DFT results

chromium nickel arsenide Cr3NiAs4 (P2/m); r²SCAN; total magnetic moment: 4.38 μB/formula unit
Mn3TiP6Te2O24 (R3); r2SCAN+U; total magnetic moment: 5.00 μB/formula unit